Compound; Space group; Case; Theory; Remark; Result; experimental value
Cs2BiSb2; Fmmm, No. 69; -; r2SCAN+rVV10 shifted to the HSE06 gap; -; "refractive index at long wavelengths 3.30; electronic permittivity 10.9; refractive index at 589 nm 3.56; birefringence at long wavelengths 1.480; birefringence at 589 nm 1.505; onset of direct absorption at 1 per μm 0.49 eV"; -
BaY4Au5; P4/mmm, No. 123; -; r²SCAN; -; states at Fermi level with spin-orbit coupling 0.58 per eV per atom; -
Ga2S2Te; I41md; -3% biaxial strain in the (110) plane, other dimensions held; HSE06; -; "mean distance to the nearest neighbour 2.328 Å; shortest distance from Ga to its first shell of neighbours 2.273 Å; longest distance from Ga to its first shell of neighbours 2.549 Å"; -
La2Zn3Ga4Sn; C222; Lu substituting for La, 1 in 6; PBEsol; -; density of states within about 0.4 eV of the Fermi level 0.313 states/eV per atom; -
SrCu2GaAl; P4/nmm, No. 129; -; r²SCAN; -; "electrons per atom (filled shells, Cu 3d) 9.7; band centre from the Fermi level (filled shells, Cu 3d) -3.29 eV; electrons per atom (filled shells, Ga 4s) 1.4; band centre from the Fermi level (filled shells, Ga 4s) -6.02 eV; electrons per atom (filled shells, Ga 4p) 2.5; band centre from the Fermi level (filled shells, Ga 4p) -2.56 eV"; -
pyrargyrite (silver thioantimonite); R3c, No. 161; -; r²SCAN; -; "elastic constant (C11) 44.9 GPa; elastic constant (C12) 26.3 GPa; elastic constant (C13) 26.3 GPa; elastic constant (C33) 31.1 GPa; elastic constant (C44) 8.5 GPa; elastic constant (C14) -4.9 GPa"; C11 = 52.7 GPa (pyrargyrite, single crystal), C12 = 26.3 GPa (pyrargyrite, single crystal), C13 = 28 GPa (pyrargyrite, single crystal), C33 = 35.6 GPa (pyrargyrite, single crystal), C44 = 11.6 GPa (pyrargyrite, single crystal)
TiPd12Bi3; P4/mmm, No. 123; -; r²SCAN; -; "states at the Fermi level per eV per atom of its element (Ti 3d) 1.20; states at the Fermi level per eV per atom of its element (Pd 4d) 0.50; states at the Fermi level per eV per atom of its element (Bi 6s) 0.054; states at the Fermi level per eV per atom of its element (Bi 6p) 1.05"; -
amorphous As-Se (50 at.% Se, balance As); -; -; r2SCAN+rVV10; a learned potential made the glass; "density 4.455 g/cm³; Young's modulus 16.903 GPa; mean coordination 2.503; mean bond length 2.442 Å; formation energy -0.009 eV/atom"; -
La6ZnN2; I4/mmm; -; r2SCAN+rVV10; -; "plasma frequency 3.49 eV; rms Fermi velocity 3.69 ×10⁵ m/s; resistivity times mean free path 16.2 ×10⁻¹⁶ Ω m²; lowest plasma frequency 3.00 eV; highest plasma frequency 3.70 eV; resistivity times mean free path along best axis 14.2 ×10⁻¹⁶ Ω m²"; -
Y6SnGe2S3; C2/m; -; r²SCAN; -; "interband ε2 (3 eV) 8.4; interband ε2 (5 eV) 6.8"; -
IrCuGaAl; Cmme, No. 67; -; r²SCAN; -; "unscreened plasma energy of free electrons 2.29 eV; least unscreened plasma energy over polarisations 2.12 eV; lowest plasmon 19.05 eV; interband onset 0.62 eV; sunlight absorbed by an opaque piece 51 %; daylight through a 10 nm film 20 %"; -
CsKPaCl6; P-31c, No. 163; -; r2SCAN+rVV10; -; "other spins edge below the valence band top 3.00 eV; other spins edge above the conduction band bottom 0.37 eV"; -
BaMgAl; I4/mmm, No. 139; -; r²SCAN; -; "wavelength (dip in reflectance) 700 nm; reflectance (dip in reflectance) 53 %"; -
Ba2Sr2CaO5; Cm, No. 8; -; PBEsol; -; formation energy -2.72 eV/atom; -
gallium(II) sulfide; R-3m, No. 166; As substitutional on S (As_S), in the growth regime where the defect forms most readily; r2SCAN+rVV10 with HSE06 band edges; -; "formation energy with Fermi level at valence band top (charge 0) 1.55 eV; formation energy with Fermi level at valence band top (charge -1) 1.93 eV"; -
NaCeBrCl4; C2/m; -; r2SCAN+rVV10; -; "field gradient Vzz (Br) -12.7 ×10²¹ V/m²; field gradient's asymmetry (Br) 0.41; quadrupole coupling size (Br) 94.6 MHz; highest NQR line (Br) 48.6 MHz"; -
Li2TlAsO4; I-42m, No. 121; -; TPSSh; -; theoretical band gap 3.57 eV; -
ScMnNi; Imma, No. 74; -; r²SCAN; -; "resistivity times mean free path along worst axis 22.1 ×10⁻¹⁶ Ω m²; spin polarisation of current 24 %"; -
Sc2Pt on top of AlN(10-10); -; -; r²SCAN; -; interface energy 1.23 J/m²; -
Mg6IrPt2; P-3m1, No. 164; -; r²SCAN; -; "nearest neighbours (Mg–Ir) 2.54 Å; nearest neighbours (Mg–Pt) 2.66 Å"; -
Sc6Zn5Si; Cmmm, No. 65; -; r²SCAN; metallic, and in good metals electrons carry most of the heat; "bulk over shear modulus 1.74; longitudinal sound speed 5.63 km/s; transverse sound speed 3.21 km/s; mean sound speed 3.57 km/s; Debye temperature 404 K; minimum lattice thermal conductivity 0.97 W/(m K)"; -
Rb8O3I2; C2/m, No. 12; -; r2SCAN+rVV10; -; "energy above hull 54 meV/atom; cohesive energy 2.67 eV/atom; density 3.29 g/cm³; formation energy with spin-orbit coupling -1.276 eV/atom"; -
wurtzite GaN; P63mc; S on N's site next to Sn on Ga's site; HSE06; -; "net spin moment (charge +2) 0 μB; net spin moment (charge +1) 1 μB"; -
γ-bismuth triborate; P21/c, No. 14; Si substitutional on B (Si_B), 4e site (0.32, 0.66, 0.79); DD-RSH-CAM; -; "transition level above valence band (+1/0) 5.15 eV; transition level below conduction band (+1/0) 0.91 eV; transition level above valence band (0/-1) 5.34 eV; transition level below conduction band (0/-1) 0.71 eV"; -
Sc4PAsBi2; P2/m, No. 10; shear strain of +5.4% between the [010] and [001] directions; WC; -; density of states within about 0.2 eV of the Fermi level 0.297 states/eV per atom; -
Na4Sc3VSe8; R-3m, No. 166; -; r2SCAN shifted to the HSE06 gap; -; "refractive index at 589 nm (across c) 2.77; refractive index at 589 nm (along c) 2.49"; -
Cs2RbBi3Te2SSe3; P1, No. 1; -; PBEsol; -; electron effective mass 0.16 m_e; -
Sr4AgAs; P2/m, No. 10; -; rVV10; -; mean distance from the Sr site to its 3 nearest neighbours 3.162 Å; -
Ba2CdSi2O7; P-421m; -; r²SCAN; -; "electrons per atom (filled shells, Ba 5p) 5.9; band centre from the valence band top (filled shells, Ba 5p) -10.24 eV; electrons per atom (filled shells, Cd 4d) 9.9; band centre from the valence band top (filled shells, Cd 4d) -6.09 eV; electrons per atom (filled shells, Si 3p) 0.9; band centre from the valence band top (filled shells, Si 3p) -3.65 eV"; -
amorphous silicon lanthanum oxynitride (Si0.76La0.24O0.788N0.728); -; -; r2SCAN+rVV10; a learned potential made the glass; "mean Born charge (La) 3.99 e; mean Born charge (N) -2.41 e; mean Born charge (O) -2.06 e; mean Born charge (Si) 3.18 e"; -
Rb2Fe(SO4)2·6H2O; P21/c, No. 14; -; HSE06; -; theoretical least direct gap 4.30 eV; -
Sr6IrSb2; P-62m, No. 189; -; r2SCAN+rVV10; -; "electrons per atom (filled shells, Ir 5d) 8.8; band centre from the Fermi level (filled shells, Ir 5d) -1.85 eV; electrons per atom (filled shells, Sb 5s) 1.8; band centre from the Fermi level (filled shells, Sb 5s) -9.39 eV; electrons per atom (filled shells, Sb 5p) 4.9; band centre from the Fermi level (filled shells, Sb 5p) -2.56 eV"; -